DFT results

trigonal CrSe₂ in P3̄m1 by r2SCAN+rVV10 → unit cell volume (Z = 1) 60.70 Å³
trigonal Pt₉Sb₂Tm in P3̄m1 by r2SCAN → unit-cell volume 199.7 Å³, number of formula units Z 1
orthorhombic GaSbTi in Fdd2 by PET-OMat-S (machine-learned potential) → unit cell volume 452.1 Å³, number of atoms in the cell 24
trigonal Co₂La₆Pd in P3̄1m by PET-OMat-S (machine-learned potential) → volume of the unit cell 293.5 Å³, number of atoms in the cell 9
BaSiO3 in P212121 by PBEsol → unit-cell volume (Z = 4) 315.7 Å³
rock-salt LaN in Fm-3m by rev-vdW-DF2 → volume of the conventional unit cell 149.9 Å³, number of formula units Z 4
monoclinic LiOH·H₂O in C2/m by r2SCAN+rVV10 → cell volume V (24 atoms) 175.7 Å³
CoNiSi4 in P4/nmm by PET-OMat-S (machine-learned potential) → volume of the unit cell (Z = 2) 155.5 Å³
orthorhombic BiClO₂Sr in Cmmm by r2SCAN → unit cell volume 410.0 Å³, number of formula units Z 4, volume per atom 20.50 Å³
tetragonal Mo₃N₄Ta₂W in P4mm by r2SCAN → volume of the unit cell 114.3 Å³, number of formula units Z 1, volume per atom 11.43 Å³
monoclinic Li₂Mg₃O₆Pb in C2/m by r2SCAN → volume of the conventional unit cell (Z = 2) 237.4 Å³
monoclinic Ca₃Ga₂N₄ in C2/c by r2SCAN+rVV10 → unit cell volume 486.4 Å³, number of atoms in the cell 36
tetragonal Al₂Co in I4/mmm by RPBE → unit cell volume 78.00 Å³, number of formula units Z 2, volume per atom 13.00 Å³
tetragonal Bi₅Ca₂In in I4/mmm by PBEsol → cell volume 466.1 Å³, number of atoms in the cell 16, volume per atom 29.13 Å³
monoclinic F₆MoNa₃ in P2₁/c by r2SCAN+U → volume of the conventional unit cell 262.4 Å³, number of formula units Z 2, volume per atom 13.12 Å³
rhombohedral Co₃PdTi₄ in R3̄m by MACE-MPA-0 (machine-learned potential) → unit cell volume (hexagonal axes, 24 atoms) 335.3 Å³